Simulation summary

crystal	symmetry	theory	result
tetragonal Mn3Pt12Rh	P4/mmm	DFT (r2SCAN)	magnetic moment per atom 0.12 μB/atom
orthorhombic GaPSr	Pnma	DFT (r2SCAN)	formation enthalpy -0.95 eV per atom